Q: What does PBEsol+DMFT give for Ag3Ti (I4/mmm)?
A: The Sommerfeld coefficient is 16.904 mJ/(mol K²).

Q: What does PBEsol+DMFT give for Cu3AgCo3 (I4mm)?
A: The Sommerfeld coefficient is 60.312 mJ/(mol K²).

Q: What does PBEsol+DMFT give for PtPdCo3 (Imm2)?
A: The Sommerfeld coefficient is 98.85 mJ/(mol K²).

Q: What does PBEsol+DMFT give for Mg2NiAl (P63/mmc) (-1.5% uniaxial strain along [1-100])?
A: The Sommerfeld coefficient is 3.224 mJ/(mol K²).

Q: What does PBEsol+DMFT give for HfRhPt (Imm2)?
A: The Sommerfeld coefficient is 5.817 mJ/(mol K²).

Task: estimate the PBEsol+DMFT result for RhCoPt2 (R-3m).
Answer: Sommerfeld coefficient 46.12 mJ/(mol K²)

Task: estimate the PBEsol+DMFT result for Pd2Ni6Ru (Immm).
Answer: Sommerfeld coefficient 84.267 mJ/(mol K²)

Q: What does PBEsol+DMFT give for Fe5As4 (Imm2)?
A: The Sommerfeld coefficient is 125.64 mJ/(mol K²).

Task: estimate the PBEsol+DMFT result for an atomically thin sheet of Co2TiSe3 (P21/m) (2 layers thick).
Answer: Sommerfeld coefficient 64.98 mJ/(mol K²)

Task: estimate the PBEsol+DMFT result for AuNiS2 (P63/mmc).
Answer: Sommerfeld coefficient 9.424 mJ/(mol K²)

Task: estimate the PBEsol+DMFT result for Rh4PtIr3 (R-3m).
Answer: Sommerfeld coefficient 26.440 mJ/(mol K²)

Task: estimate the PBEsol+DMFT result for Ni3Pt (R-3m).
Answer: Sommerfeld coefficient 40.92 mJ/(mol K²)

Task: estimate the PBEsol+DMFT result for PdFeSe4 (P21/c).
Answer: Sommerfeld coefficient 15.240 mJ/(mol K²)

Task: estimate the PBEsol+DMFT result for TaMo3CN (Imm2).
Answer: Sommerfeld coefficient 5.538 mJ/(mol K²)

Q: What does PBEsol+DMFT give for TaMn2In (P4/mmm)?
A: The Sommerfeld coefficient is 55.28 mJ/(mol K²).

Q: What does PBEsol+DMFT give for MoNbSSe3 (P3m1)?
A: The Sommerfeld coefficient is 7.962 mJ/(mol K²).

Q: What does PBEsol+DMFT give for Cu7Nb (Fm-3m) (+1.6% equibiaxial strain in (001))?
A: The Sommerfeld coefficient is 38.728 mJ/(mol K²).

Q: What does PBEsol+DMFT give for Ni3Rh5 (P4/mmm)?
A: The Sommerfeld coefficient is 42.936 mJ/(mol K²).

Task: estimate the PBEsol+DMFT result for CuNi2 (C2/c).
Answer: Sommerfeld coefficient 43.11 mJ/(mol K²)

Task: estimate the PBEsol+DMFT result for RuAl2 (I4/mmm) (-2.25% uniaxial strain along [110]).
Answer: Sommerfeld coefficient 0.537 mJ/(mol K²)

Task: estimate the PBEsol+DMFT result for Ga7Ni2Sc (I4/mmm) (cell parameters taken from ScPt2Ga7).
Answer: Sommerfeld coefficient 7.85 mJ/(mol K²)

Task: estimate the PBEsol+DMFT result for VZr2CN (C2).
Answer: Sommerfeld coefficient 5.935 mJ/(mol K²)

Task: estimate the PBEsol+DMFT result for AuRhMg4 (Cmmm).
Answer: Sommerfeld coefficient 5.412 mJ/(mol K²)

Q: What does PBEsol+DMFT give for CuRh2Nb (P4/mmm)?
A: The Sommerfeld coefficient is 2.304 mJ/(mol K²).